Cd2Hg2SiGeSe8 (space group C2); WC; cell volume 703.5 Å³; number of formula units Z 2